Simulation summary

monoclinic ordered SnS₀.₅Se₀.₂₅Te₀.₂₅ in C2/m, (100) in-plane biaxial strain of -0.5%
functional: PBE
energy relative to the unstrained structure: 0.310 meV atom⁻¹
average in-plane normal stress (+ tensile, − compressive): -0.359 GPa

β-sodium azide, (0001) in-plane biaxial strain of -0.8%
functional: r²SCAN
energy relative to the unstrained structure: 0.524 meV atom⁻¹
average in-plane normal stress (+ tensile, − compressive): -0.381 GPa

monoclinic ordered CuIn₀.₅Ga₀.₅O₂ in P2/m, uniaxial strain ε = -1% along [100]
functional: revPBE+D3(BJ)
energy relative to the unstrained structure: 0.625 meV atom⁻¹
tension-positive uniaxial stress: -1.598 GPa

CuPt-ordered InAs₀.₅Sb₀.₅, (11-20) in-plane biaxial strain of -1.6%
functional: PBEsol
energy relative to the unstrained structure: 4.603 meV atom⁻¹
average in-plane normal stress (+ tensile, − compressive): -1.480 GPa

cubic AlCTi₃ in Pm-3m, (001) in-plane biaxial strain of -2.25%
functional: PET-OMAD-S (machine-learned potential)
energy relative to the unstrained structure: 16.61 meV atom⁻¹
average in-plane normal stress (+ tensile, − compressive): -8.658 GPa

SiSn in P63mc, +0.75% biaxial strain in the (0001) plane
functional: GFN1-xTB (tight binding)
energy relative to the unstrained structure: 1.094 meV atom⁻¹
average in-plane normal stress (+ tensile, − compressive): 0.837 GPa

wurtzite boron phosphide, (0001) in-plane biaxial strain of +1%
functional: PET-OMAD-S (machine-learned potential)
energy relative to the unstrained structure: 3.053 meV atom⁻¹
average in-plane normal stress (+ tensile, − compressive): 4.138 GPa

quartz (silicon dioxide) in P3₁21, (0001) in-plane biaxial strain of -1.2%
functional: non-SCC DFTB (tight binding)
energy relative to the unstrained structure: 0.886 meV atom⁻¹
average in-plane normal stress (+ tensile, − compressive): -0.965 GPa

TiSiC2 in R3m, +2% uniaxial strain along [1-100], other dimensions held
functional: PET-OMat-S (machine-learned potential)
energy relative to the unstrained structure: 4.385 meV atom⁻¹
tension-positive uniaxial stress: 5.952 GPa

antifluorite dipotassium sulfide, uniaxial strain ε = +2% along [111]
functional: PBEsol
energy relative to the unstrained structure: 0.890 meV atom⁻¹
tension-positive uniaxial stress: 0.457 GPa

rock-salt NaCl in Fm-3m, (001) in-plane biaxial strain of -1.5%
functional: r²SCAN
energy relative to the unstrained structure: 3.269 meV atom⁻¹
average in-plane normal stress (+ tensile, − compressive): -1.167 GPa

CuPt-ordered In₀.₅Al₀.₅P in R3m, (0001) in-plane biaxial strain of -3%
functional: LDA
energy relative to the unstrained structure: 21.73 meV atom⁻¹
average in-plane normal stress (+ tensile, − compressive): -5.305 GPa

TiAl3-type Ga₃Nb, (001) in-plane biaxial strain of -1.5%
functional: PET-OMat-S (machine-learned potential)
energy relative to the unstrained structure: 6.965 meV atom⁻¹
average in-plane normal stress (+ tensile, − compressive): -4.704 GPa

GaAlP2 in P3m1, +1% biaxial strain in the (0001) plane
functional: PET-OMat-S+D3(BJ) (machine-learned potential)
energy relative to the unstrained structure: 2.427 meV atom⁻¹
average in-plane normal stress (+ tensile, − compressive): 1.882 GPa

rhombohedral BGaP₂ in R3m, uniaxially strained by +4.5% along [11-20], zero transverse strain
functional: PET-MAD-S 1.6 (machine-learned potential)
energy relative to the unstrained structure: 19.11 meV atom⁻¹
tension-positive uniaxial stress: 8.316 GPa

trigonal Al₃As₂P in P3m1, (10-10) in-plane biaxial strain of +2%
functional: GFN1-xTB (tight binding)
energy relative to the unstrained structure: 6.360 meV atom⁻¹
average in-plane normal stress (+ tensile, − compressive): 2.317 GPa

Si2GeSn in R3m, -3% biaxial strain in the (10-10) plane
functional: PET-MAD-S 1.6 (machine-learned potential)
energy relative to the unstrained structure: 18.22 meV atom⁻¹
average in-plane normal stress (+ tensile, − compressive): -4.276 GPa

trirutile cobalt tantalate, uniaxial strain ε = +1.5% along [100]
functional: MACE-MPA-0 (machine-learned potential)
energy relative to the unstrained structure: 1.054 meV atom⁻¹
tension-positive uniaxial stress: 1.928 GPa

zinc-blende ZnS in F-43m, (001) in-plane biaxial strain of +2.4%
functional: PBE
energy relative to the unstrained structure: 5.666 meV atom⁻¹
average in-plane normal stress (+ tensile, − compressive): 1.985 GPa

rhombohedral dicalcium nitride (Ca₂N) in R-3m, +1.5% biaxial (0001) strain at constant perpendicular cell length
functional: PET-OMAD-S (machine-learned potential)
energy relative to the unstrained structure: 3.888 meV atom⁻¹
average in-plane normal stress (+ tensile, − compressive): 1.607 GPa

cubic zinc(II) oxide (ZnO) in F-43m, uniaxial strain ε = +2.4% along [110]
functional: MACE-MPA-0 (machine-learned potential)
energy relative to the unstrained structure: 2.470 meV atom⁻¹
tension-positive uniaxial stress: 2.626 GPa

Pt2Ga3 in P-3m1, +1.5% biaxial strain in the (0001) plane
functional: PET-MAD-S 1.6 (machine-learned potential)
energy relative to the unstrained structure: 3.842 meV atom⁻¹
average in-plane normal stress (+ tensile, − compressive): 2.473 GPa

orthorhombic MoO₉W₂ in Cmmm, +2% biaxial (010) strain at constant perpendicular cell length
functional: PET-OMAD-S (machine-learned potential)
energy relative to the unstrained structure: 17.32 meV atom⁻¹
average in-plane normal stress (+ tensile, − compressive): 8.871 GPa

ZrNbP in Pnma, -1.2% biaxial strain in the (001) plane
functional: PET-MAD-S 1.6 (machine-learned potential)
energy relative to the unstrained structure: 4.902 meV atom⁻¹
average in-plane normal stress (+ tensile, − compressive): -3.900 GPa